| compound | symmetry | case | functional | result |
|---|---|---|---|---|
| Ca2YCu2 intermetallic | P4/mbm | - | r²SCAN | interband contribution to ε_2 at 3 eV 5.8; interband contribution to ε_2 at 5 eV 3.5 |
| Ba4OBr6 | P63mc | - | r2SCAN+rVV10 | basal-plane hole effective mass 8.4 m₀; hole effective mass along the c axis 22 m₀ |
| KUVO6 | P21/c | - | r²SCAN | bulk modulus K 36 GPa |
| CsHg2Bi intermetallic | Pnma | (001) surface | r²SCAN | surface energy γ 0.17 J/m2 |
| K2ReBr2Cl4 | C2/m | - | r2SCAN+rVV10 | V_zz(K) 0.25 ×10²¹ V/m²; EFG asymmetry parameter η at the K site 0.31; absolute value of the nuclear quadrupole coupling constant of potassium 0.362 MHz; highest-frequency K NQR line 0.184 MHz; V_zz(Re) 7.61 ×10²¹ V/m²; EFG asymmetry parameter η at the Re site 0.04 |
| magnesium cadmium telluride MgCd4Te5 | I-4m2 | - | LDA | calculated smallest valence-to-conduction band gap at the same k-point 0.888 eV |
| Mg5TiRh6 intermetallic | Cmmm | - | r²SCAN | electron occupation of the 3d subshell per titanium atom 2.7; centre of gravity of the occupied Ti 3d states with respect to the Fermi energy -2.54 eV; electron occupation of the 4d subshell per rhodium atom 8.7; centre of gravity of the occupied Rh 4d states with respect to the Fermi energy -2.11 eV |
| La12Ru2Pt5 | C2/m | - | r²SCAN | magnetic moment per atom 0.03 μB/atom |